First-principles data

Compound, Symmetry, Theory, Remark, Result
Ga₂GeSe₂, P3m1, r2SCAN+rVV10, -, magnetic moment 0.00 μB/formula unit
WVS2Se2, P3m1, r2SCAN+rVV10, another spin order may be lower, total magnetic moment 0.95 μB/formula unit
barium iron copper oxide Ba₃Fe₂CuO₈, Pmmm, optB88-vdW, another spin order may be lower, total magnetization per formula unit 7.44 Bohr magnetons
lanthanum copper oxide La₂Cu₂O₅, C2/c, r2SCAN+U, -, magnetic moment 0.00 μB/formula unit
calcium lanthanum silicide CaLa₃Si₈, P4̄m2, r2SCAN+rVV10, -, magnetic moment per formula unit 0.00 μB
Co3PtNi2Cu2Al8, I4mm, r²SCAN, another spin order may be lower, total magnetic moment 2.12 μB/formula unit
magnesium rhodium hydride MgRh₃H₄, Pm3̄m, r2SCAN+rVV10, -, magnetic moment 0.00 μB per formula unit
Mo₆AlMg₂BiO₂₄, R3, r²SCAN, -, total magnetic moment per formula unit 0.00 μB
lanthanum platinum germanide La₂PtGe, P2₁/m, r²SCAN, -, net moment per formula unit 0.00 μB
titanium vanadium nitride Ti₇VN₈, Fm3̄m, r2SCAN+rVV10, -, total magnetic moment 1.14 μB/formula unit
Gd-Co-Al compound GdCoAl₂, Cmmm, GGA-PBEsol, another spin order may be lower, total moment μ_tot 7.17 μB per formula unit
D022 Ni₃Mo, -, GGA-PBE, -, total magnetic moment 0.00 μB/formula unit
Fe3GeTe2, P63/mmc, r²SCAN, the magnetic order is undecided, total spin moment 7.07 μB per formula unit
Rb4RuO4, C2/m, DFT-LDA, other calculations of this phase find no net moment, total spin moment per formula unit 2.00 μB
dysprosium chromium boride DyCrB₄, Pbam, GGA-PBEsol, 4f moments left out, net moment 0.00 μB/formula unit
Ni-Cu compound Ni₃Cu₂, I4/mmm, GGA-PBEsol, -, net magnetic moment 1.04 μB/formula unit
magnesium cobalt gold boride MgCoAu₂B, P4/mmm, PBEsol+SOC, another spin order may be lower, magnetic moment 1.01 μB per formula unit
Co-Pt-Fe compound CoPtFe₆, P6̄m2, LAK, not the ground state, magnetic moment 19.55 μB per formula unit
Ba-Fe-Rh compound Ba₈FeRh₄, Pm3̄m, GGA-PBE, -, total magnetic moment per formula unit 0.00 μB
Ag4HfTe4, I-42m, r2SCAN+rVV10, -, total spin moment per formula unit 0.00 μB
AlLiGe₂As₄, I4̄, r2SCAN+rVV10, -, total spin moment per formula unit 0.00 μB
Sc-Os-Ga compound ScOs₂Ga, Fm3̄m, r²SCAN, -, total magnetization per formula unit 0.00 Bohr magnetons
holmium chromium carbide Ho₂Cr₂C₃, C2/m, r²SCAN, 4f moments left out, total magnetization per formula unit 0.00 Bohr magnetons
cobalt zinc chromium oxide CoZnCr₄O₈, F4̄3m, PBE+U, other calculations of this phase find no net moment, magnetic moment per formula unit 9.00 μB